Ga4IrBa in Pmma | r2SCAN meta-GGA | energy above hull: 36 meV/atom | cohesive energy: 3.94 eV/atom | states at Fermi level: 0.33 per eV per atom | unenhanced Sommerfeld coefficient: 4.68 mJ/(mol K²) | density: 7.93 g/cm³ | formation energy with spin-orbit coupling: -0.517 eV/atom
Pb3YbCa2Li3 in P-6m2 | r2SCAN meta-GGA | energy above hull: 0.0 meV/atom | cohesive energy: 2.75 eV/atom | states at Fermi level: 0.58 per eV per atom | unenhanced Sommerfeld coefficient: 12.33 mJ/(mol K²) | density: 6.49 g/cm³ | formation energy with spin-orbit coupling: -0.628 eV/atom
InAg2Zr2 in Cmmm | r2SCAN meta-GGA | energy above hull: 38 meV/atom | cohesive energy: 4.09 eV/atom | states at Fermi level: 0.76 per eV per atom | unenhanced Sommerfeld coefficient: 9.00 mJ/(mol K²) | density: 8.51 g/cm³
Bi2Sn4In5 in C2/m | r2SCAN meta-GGA | energy above hull: 122 meV/atom | cohesive energy: 2.60 eV/atom | states at Fermi level: 0.45 per eV per atom | unenhanced Sommerfeld coefficient: 11.8 mJ/(mol K²) | density: 7.80 g/cm³ | formation energy with spin-orbit coupling: 0.091 eV/atom
Zn2Cu2Eu3P4 in P-3m1 | r2SCAN meta-GGA | energy above hull: 0.0 meV/atom | cohesive energy: 3.76 eV/atom | states at Fermi level: 0.26 per eV per atom | unenhanced Sommerfeld coefficient: 6.8 mJ/(mol K²) | density: 6.48 g/cm³
CuRu4V3 in R-3m | r2SCAN meta-GGA | energy above hull: 0.0 meV/atom | cohesive energy: 5.68 eV/atom | states at Fermi level: 0.29 per eV per atom | unenhanced Sommerfeld coefficient: 5.36 mJ/(mol K²) | density: 9.81 g/cm³
AlZnAgCa in F-43m | r2SCAN meta-GGA | energy above hull: 111 meV/atom | cohesive energy: 2.71 eV/atom | states at Fermi level: 0.32 per eV per atom | unenhanced Sommerfeld coefficient: 3.04 mJ/(mol K²) | density: 5.21 g/cm³
ordered LaRhGe0.5Si0.5 in P4mm | r2SCAN meta-GGA | energy above hull: 81 meV/atom | cohesive energy: 5.51 eV/atom | states at Fermi level: 0.45 per eV per atom | unenhanced Sommerfeld coefficient: 3.21 mJ/(mol K²) | density: 7.44 g/cm³